First-principles data

monoclinic Ag3P11 (Cm, #8), -1% biaxial strain in the (100) plane by r²SCAN -> out-of-plane strain normal to (100) 0.532 %